Computed values

With DFT (PBEsol), we obtain for lithium hexafluoroplumbate(IV) (R3) a cell volume (hexagonal axes) of 339.0 Å³ and a number of atoms in the cell of 27.
Calculations on ZrRh (Pnma) with r2SCAN meta-GGA yield a cell volume of 144.7 Å³ and a number of atoms in the cell of 8.